DFT results

PBEsol+DMFT gives Sr2NbO4 (space group I4/mmm) (10 GPa) a largest lasting moment of a d shell in the paramagnet of 0.332 μB, a largest instantaneous moment of a d shell of 1.488 μB and a mass enhancement of the quasiparticles of 1.357. mTASK predicts that the NaCl-type KBr (001) surface (film 9.8 angstroms in thickness) (remark: doubtful) has a share of 589 nm light that the free film absorbs of 0.000 % and a share of 193 nm light that the free film absorbs of 0.006 %. the study of a defect (r²SCAN, against HSE06's band edges) gives Pd on B's site in zinc-blende BP (space group F-43m) a defect's formation energy in mid-gap, under the growth that favours it of 3.74 eV. HSE06 hybrid DFT predicts that CdAu2SnTe2Se2 (space group C2) has a calculated least direct gap of 1.88 eV. HSE06 hybrid DFT gives LiC2O2 (space group C2/m) (biaxial ε∥ = +2%, (010) plane) a lowest optical phonon at the zone centre (negative if imaginary) of 89.11 cm⁻¹. r2SCAN meta-GGA predicts that orthorhombic RhSi has a states at the Fermi level per eV per atom of its element (Rh 4d) of 0.37 and a states at the Fermi level per eV per atom of its element (Si 3p) of 0.11. r²SCAN+rVV10 gives orthorhombic Na2PtO2(001) deposited on orthorhombic Cs2Se3(010), coincidence cell 3 a work of separation of 0.386 J/m², a shortest distance across of 2.86 Å and an interface dipole of 0.490 eV. r²SCAN with HSE06 band edges gives Y on Zn's site in wurtzite ZnO (space group P63mc) (in the growth that favours it most) (remark: further charges may be stable) a formation energy with Fermi level in mid gap of -0.21 eV. r2SCAN meta-GGA gives CaFeCoGe2 (space group I-4m2) a formation energy of -0.32 eV per atom. r2SCAN meta-GGA predicts that La7Co2Sn3 (space group Cmmm) has an interband ε2 (0.5 eV) of 48, an interband ε2 (0.75 eV) of 47, an interband ε2 (1 eV) of 42, an interband ε2 (1.25 eV) of 28, an interband ε2 (1.5 eV) of 25 and an interband ε2 (2 eV) of 20. r²SCAN with HSE06 band edges predicts that a N substitutional on Se in Cu2HgGeSeS3 (space group Cm) (defect formation energy minimized over growth conditions) has a formation energy with Fermi level at valence band top (charge 0) of 3.25 eV and a formation energy with Fermi level at valence band top (charge -1) of 3.29 eV. HSE06 hybrid DFT predicts that RhTeS2 (space group C2/m) has a lowest optical phonon at the zone centre (negative if imaginary) of 16.91 cm⁻¹.